SnPtMn (P4_2/mmc, No. 131) by r²SCAN -> unit-cell volume 121.9 Å³, number of formula units Z 2, volume per atom 20.32 Å³
Nb2MoTaTi2C6 (C2, No. 5) by r²SCAN+rVV10+SOC -> unit-cell volume 255.4 Å³, number of formula units Z 2
AuNb5 (P4/mmm, No. 123) by HSE -> unit-cell volume (6 atoms) 106.6 Å³, volume per atom 17.77 Å³
BaPdH3 (Cmcm) by r²SCAN -> unit-cell volume (20 atoms) 290.2 Å³
Ga4TeSe2S (P3m1, No. 156) by vdW-DF-cx -> unit-cell volume 200.0 Å³, number of formula units Z 1
Ti7P3 (P6_3mc, No. 186) by PET-OMat-S (machine-learned potential) -> unit-cell volume 305.4 Å³, number of formula units Z 2, volume per atom 15.27 Å³
Ti2HfMg3N6 (C2/m, No. 12) by mBEEF -> unit-cell volume (Z = 2) 243.5 Å³
15R-ZnS by r²SCAN -> unit-cell volume (hexagonal axes, Z = 15) 587.2 Å³, volume per atom 19.57 Å³